Computed values

compound & symmetry & method & unit cell volume (Z = 2) [Å³] \\
\hline
Rb3BO3 & P-1 & PBE & 307.9 \\